Simulation summary

## monoclinic Br8FPu2 in C2/m
r²SCAN+rVV10 results
DOS at the Fermi level (SOC included): 0.51 per eV per atom

## C14 CaMg2
r2SCAN results
E_f: -0.1 eV/atom
experiment: formation enthalpy = -40.2 kJ/mol (Laves phase, 298 K, Sn solution calorimetry)

## trigonal ordered Mg0.25Hg0.25Zn0.5Te in P3m1, (11-20) surface, 6.6 Å film
HSE06 results
E_vac − E_VBM: 5.9 eV

## monoclinic Cs2Np2PaS6 in C2/m
HSE06 results
calculated minimum direct band gap: 1.91 eV

## monoclinic HK3O8S2 in C2/c
r2SCAN results
elastic constant C11: 50.5 GPa
elastic constant C12: 14.5 GPa
elastic constant C13: 18.3 GPa
elastic constant C22: 48.0 GPa
elastic constant C23: 23.4 GPa
elastic constant C33: 54.7 GPa

## rhombohedral ordered Ba0.5Ca0.5S in R-3m
WC results
lowest optical phonon frequency at Γ (imaginary shown as negative): 107.9 cm-1

## orthorhombic EuO3Se in Pnma
r2SCAN results
effective density of states at the valence band edge at 300 K: 2.5e+21 cm⁻³
spacing between the uppermost valence band and the next one of like spin: 0.00 eV

## hexagonal Co2La in P6/mmm
r2SCAN results
mean atomic volume: 20 A^3/atom